First-principles data

Formula, Space group, Theory, Remark, Result
trigonal SrAl2Si2, #164, HSE06 with spin–orbit coupling, -, intrinsic conductivity normalised by the relaxation time τ at 300 K 8.5 ×10¹⁸ per Ω m s; intrinsic conductivity normalised by the relaxation time τ at 600 K 14 ×10¹⁸ per Ω m s; intrinsic conductivity normalised by the relaxation time τ at 900 K 20 ×10¹⁸ per Ω m s
monoclinic BiSb3Te3S3, #8, r2SCAN with spin–orbit coupling, "The undoped crystal's own electrons and holes change the coefficient by 10 μV/K or more up to 10¹⁸ per cm³ at 300 K, up to 10¹⁹ at 600 K and up to 10¹⁹ at 900 K, and the second set's often at heavier doping and lower temperature too. Those values, of which some even have their sign reversed, hang on the gap, and on giving electrons and holes the same relaxation time. r2SCAN usually makes a gap too narrow. HSE06 gives these bands a gap of 0.27 eV", undoped electrical conductivity over relaxation time along the third principal axis at 300 K 0.018 ×10¹⁸ per Ω m s; undoped electrical conductivity over relaxation time along the third principal axis at 600 K 0.16 ×10¹⁸ per Ω m s; undoped electrical conductivity over relaxation time along the third principal axis at 900 K 0.48 ×10¹⁸ per Ω m s
triclinic RuMo2Se4, #2, r2SCAN with spin–orbit coupling, "The undoped crystal's own electrons and holes change the coefficient by 10 μV/K or more up to 10¹⁸ per cm³ at 600 K and up to 10¹⁹ at 900 K, and the second set's often at heavier doping and lower temperature too. Those values, of which some even have their sign reversed, hang on the gap, and on giving electrons and holes the same relaxation time. r2SCAN usually makes a gap too narrow. HSE06 gives these bands a gap of 0.85 eV", undoped electrical conductivity over relaxation time along the third principal axis at 300 K 2.5e-05 ×10¹⁸ per Ω m s; undoped electrical conductivity over relaxation time along the third principal axis at 600 K 0.014 ×10¹⁸ per Ω m s; undoped electrical conductivity over relaxation time along the third principal axis at 900 K 0.16 ×10¹⁸ per Ω m s
Ge2TeS, P21/m, r2SCAN with spin–orbit coupling, "The undoped crystal's own electrons and holes change the coefficient by 10 μV/K or more up to 10¹⁸ per cm³ at 600 K and up to 10¹⁹ at 900 K, and the second set's often at heavier doping and lower temperature too. Those values hang on the gap, and on giving electrons and holes the same relaxation time. r2SCAN usually makes a gap too narrow. HSE06 gives these bands a gap of 0.83 eV", intrinsic conductivity normalised by the relaxation time τ at 300 K 2.9e-05 ×10¹⁸ per Ω m s; intrinsic conductivity normalised by the relaxation time τ at 600 K 0.027 ×10¹⁸ per Ω m s; intrinsic conductivity normalised by the relaxation time τ at 900 K 0.42 ×10¹⁸ per Ω m s
orthorhombic YCuS2, #19, r2SCAN with spin–orbit coupling, "The undoped crystal's own electrons and holes change the coefficient by 10 μV/K or more up to 10¹⁸ per cm³ at 900 K, and the second set's often at heavier doping and lower temperature too. Those values hang on the gap, and on giving electrons and holes the same relaxation time. r2SCAN usually makes a gap too narrow. HSE06 gives these bands a gap of 2.10 eV", undoped electrical conductivity over relaxation time along the a axis at 900 K 0.0031 ×10¹⁸ per Ω m s; intrinsic σ/τ along b at 900 K 0.0019 ×10¹⁸ per Ω m s; undoped conductivity σ along lattice vector c divided by scattering time τ at 900 K 0.0013 ×10¹⁸ per Ω m s
cubic MoZn7, #225, r2SCAN with spin–orbit coupling, "The undoped crystal's own electrons and holes change the coefficient by 10 μV/K or more up to 10²¹ per cm³ at 300 K, up to 10²¹ at 600 K and up to 10²¹ at 900 K, and the second set's often at heavier doping and lower temperature too. Those values hang on the overlap, and on giving electrons and holes the same relaxation time. HSE06 gives these bands no gap", intrinsic conductivity normalised by the relaxation time τ at 300 K 390 ×10¹⁸ per Ω m s; intrinsic conductivity normalised by the relaxation time τ at 600 K 390 ×10¹⁸ per Ω m s; intrinsic conductivity normalised by the relaxation time τ at 900 K 390 ×10¹⁸ per Ω m s
orthorhombic ruthenium ditelluride, -, r2SCAN with spin–orbit coupling, "The undoped crystal's own electrons and holes change the coefficient by 10 μV/K or more up to 10¹⁸ per cm³ at 600 K and up to 10¹⁹ at 900 K, and the second set's often at heavier doping and lower temperature too. Those values hang on the gap, and on giving electrons and holes the same relaxation time. r2SCAN usually makes a gap too narrow. HSE06 gives these bands a gap of 0.97 eV", intrinsic conductivity normalised by the relaxation time τ at 300 K 0.00025 ×10¹⁸ per Ω m s; intrinsic conductivity normalised by the relaxation time τ at 600 K 0.066 ×10¹⁸ per Ω m s; intrinsic conductivity normalised by the relaxation time τ at 900 K 0.58 ×10¹⁸ per Ω m s
rhombohedral Ag3Bi3TiS8, #166, r2SCAN with spin–orbit coupling, "The undoped crystal's own electrons and holes change the coefficient by 10 μV/K or more up to 10¹⁸ per cm³ at 600 K and up to 10¹⁹ at 900 K, and the second set's often at heavier doping and lower temperature too. Those values hang on the gap, and on giving electrons and holes the same relaxation time. r2SCAN usually makes a gap too narrow. HSE06 gives these bands a gap of 0.89 eV", undoped electrical conductivity over relaxation time along the a axis at 300 K 0.00031 ×10¹⁸ per Ω m s; undoped electrical conductivity over relaxation time along the a axis at 600 K 0.17 ×10¹⁸ per Ω m s; undoped electrical conductivity over relaxation time along the a axis at 900 K 1.5 ×10¹⁸ per Ω m s; undoped conductivity σ along lattice vector c divided by scattering time τ at 300 K 0.00012 ×10¹⁸ per Ω m s; undoped conductivity σ along lattice vector c divided by scattering time τ at 600 K 0.071 ×10¹⁸ per Ω m s; undoped conductivity σ along lattice vector c divided by scattering time τ at 900 K 0.71 ×10¹⁸ per Ω m s